Q: What does r2SCAN give for MgNb2Ni9 (P4/mmm)?
A: The C$_{abs}$/V of a small sphere in water (400–700 nm) is 8.2 μm²/μm³ and the C$_{abs}$/V of a small sphere in water (700–1350 nm) is 2.2 μm²/μm³.